Task: estimate the r²SCAN result for orthorhombic F4InK [Pnma].
Answer: density of states effective mass for electrons 0.64 m_e, effective DOS Nc (T = 300 K) 1.3e+19 cm⁻³, ΔE to next CB 0.40 eV, mh* 7.7 m_e, mh* (DOS) 11 m_e and valence band effective density of states Nv at 300 K 8.8e+20 cm⁻³

Task: estimate the r²SCAN result for orthorhombic BeCs2GeO4 [Fddd].
Answer: density of states effective mass for electrons 0.43 m_e, effective DOS Nc (T = 300 K) 7e+18 cm⁻³, ΔE to next CB 0.88 eV, mh* 5.9 m_e, mh* (DOS) 9.6 m_e and valence band effective density of states Nv at 300 K 7.5e+20 cm⁻³

Task: estimate the r²SCAN result for Li2ZrF6 [P21/c].
Answer: density of states effective mass for electrons 13 m_e, effective DOS Nc (T = 300 K) 1.2e+21 cm⁻³, ΔE to next CB 0.00 eV, mh* 9.8 m_e, mh* (DOS) 11 m_e and valence band effective density of states Nv at 300 K 9.3e+20 cm⁻³

Task: estimate the r²SCAN+rVV10 result for triclinic C4H14F2N2O10P2U2 [P-1].
Answer: density of states effective mass for electrons 30 m_e, effective DOS Nc (T = 300 K) 4.2e+21 cm⁻³, ΔE to next CB 0.08 eV, mh* 12 m_e, in-plane mh* 9.1 m_e and mh* (DOS) 12 m_e

Task: estimate the r²SCAN result for trigonal CdF6MgSn [P312].
Answer: density of states effective mass for electrons 0.66 m_e, effective DOS Nc (T = 300 K) 1.3e+19 cm⁻³, ΔE to next CB 2.28 eV, mh* 1.4 m_e, mh* (DOS) 2.2 m_e and valence band effective density of states Nv at 300 K 8e+19 cm⁻³

Q: What does r²SCAN give for orthorhombic La2O9Se3 [Pnma]?
A: The density of states effective mass for electrons is 5.4 m_e, the effective DOS Nc (T = 300 K) is 3.1e+20 cm⁻³, the ΔE to next CB is 0.00 eV, the mh* is 2.7 m_e, the mh* (DOS) is 3.4 m_e and the valence band effective density of states Nv at 300 K is 1.6e+20 cm⁻³.

Task: estimate the r²SCAN result for rocksalt OZn [Fm-3m].
Answer: density of states effective mass for electrons 0.22 m_e, effective DOS Nc (T = 300 K) 2.6e+18 cm⁻³, mh* 0.95 m_e, mh* (DOS) 9.1 m_e, valence band effective density of states Nv at 300 K 6.8e+20 cm⁻³ and energy separation between the two highest valence bands 0.00 eV
As measured, OZn (P63mc) has a hole mass of 0.59 m_e (overall value).

Q: What does r²SCAN+U give for Li3Mn2FeO6 [C2/m]?
A: The density of states effective mass for electrons is 3.0 m_e, the effective DOS Nc (T = 300 K) is 1.3e+20 cm⁻³, the energy separation to the next conduction band of the same spin is 0.04 eV, the mh* is 2.0 m_e, the mh* (DOS) is 3.1 m_e and the valence band effective density of states Nv at 300 K is 1.3e+20 cm⁻³.

Q: What does r²SCAN give for monoclinic AcCO [C2/m]?
A: The density of states effective mass for electrons is 6.1 m_e, the effective DOS Nc (T = 300 K) is 3.8e+20 cm⁻³, the ΔE to next CB is 0.62 eV, the mh* is 1.8 m_e, the mh* (DOS) is 5.2 m_e and the valence band effective density of states Nv at 300 K is 3e+20 cm⁻³.

Q: What does r²SCAN+rVV10 give for monoclinic C5H5AgO4 [P21]?
A: The density of states effective mass for electrons is 5.7 m_e, the effective DOS Nc (T = 300 K) is 3.4e+20 cm⁻³, the ΔE to next CB is 0.01 eV, the mh* is 4.9 m_e, the mh* (DOS) is 11 m_e and the valence band effective density of states Nv at 300 K is 9.7e+20 cm⁻³.

Q: What does r²SCAN+rVV10 give for triclinic C30H24CdN4O8 [P-1]?
A: The density of states effective mass for electrons is 6.6 m_e, the effective DOS Nc (T = 300 K) is 4.2e+20 cm⁻³, the ΔE to next CB is 0.56 eV, the mh* (DOS) is 13 m_e, the valence band effective density of states Nv at 300 K is 1.1e+21 cm⁻³ and the energy separation between the two highest valence bands is 0.02 eV.

Task: estimate the r²SCAN+U result for monoclinic CrLiO4P [P21/m].
Answer: density of states effective mass for electrons 7.8 m_e, effective DOS Nc (T = 300 K) 5.4e+20 cm⁻³, energy separation to the next conduction band of the same spin 0.00 eV, mh* 10 m_e, mh* (DOS) 13 m_e and valence band effective density of states Nv at 300 K 1.2e+21 cm⁻³

Task: estimate the r²SCAN+rVV10 result for triclinic C8H5BrN2S [P-1].
Answer: density of states effective mass for electrons 5.4 m_e, effective DOS Nc (T = 300 K) 3.1e+20 cm⁻³, ΔE to next CB 0.01 eV, mh* 3.1 m_e, mh* (DOS) 4.3 m_e and valence band effective density of states Nv at 300 K 2.3e+20 cm⁻³

Q: What does r²SCAN+rVV10 give for rhombohedral NiPSe3 [R-3]?
A: The density of states effective mass for electrons is 3.2 m_e, the effective DOS Nc (T = 300 K) is 1.4e+20 cm⁻³, the energy separation to the next conduction band of the same spin is 0.06 eV, the mh* is 2.2 m_e, the mh* (DOS) is 4.5 m_e and the valence band effective density of states Nv at 300 K is 2.4e+20 cm⁻³.

Task: estimate the r²SCAN+U+rVV10 result for trigonal NiO8Tc2 [P-3m1].
Answer: density of states effective mass for electrons 9.6 m_e, effective DOS Nc (T = 300 K) 7.4e+20 cm⁻³, energy separation to the next conduction band of the same spin 0.00 eV, spin splitting between the conduction band edges 0.02 eV, mh* 5.3 m_e and mh* (DOS) 6.4 m_e

Q: What does r²SCAN+U give for rhombohedral CrMo2O6V [R3]?
A: The density of states effective mass for electrons is 20 m_e, the effective DOS Nc (T = 300 K) is 2.3e+21 cm⁻³, the energy separation to the next conduction band of the same spin is 0.87 eV, the mh* is 6.5 m_e, the mh* (DOS) is 15 m_e and the valence band effective density of states Nv at 300 K is 1.4e+21 cm⁻³.